DFT results

compound, symmetry, system, theory, result
ZnTeF6, R-3, -, r²SCAN+rVV10, modulus of elasticity in shear 22 GPa; tensile modulus 53 GPa
lead aluminum sulfide PbAl2S4, #66, holes, HSE06 + spin-orbit coupling, peak thermoelectric power factor per relaxation time at 300 K 18 ×10¹⁰ W/(m K² s); peak thermoelectric power factor per relaxation time at 600 K 36 ×10¹⁰ W/(m K² s); peak thermoelectric power factor per relaxation time at 900 K 46 ×10¹⁰ W/(m K² s)
Co2ZnGa5 intermetallic, #84, -, r2SCAN, Zn NQCC (absolute value) 35.5 MHz; highest-frequency Zn NQR line 10.7 MHz
actinium bismuth protactinium oxide AcBiPa2O8, #47, -, r2SCAN, electron occupation of the 5f subshell per actinium atom 0.5; occupied Ac 5f band center relative to the valence band maximum -2.40 eV; electron occupation of the 6d subshell per protactinium atom 1.5; occupied Pa 6d band center relative to the valence band maximum -3.75 eV; electron occupation of the 5f subshell per protactinium atom 1.4; occupied Pa 5f band center relative to the valence band maximum -2.19 eV